Simulation summary

| Crystal | Symmetry | Theory | Cell volume V (hexagonal axes, Z = 3) [Å³] |
|---|---|---|---|
| SrAl2B2O7 | R32 | r2SCAN | 503.0 |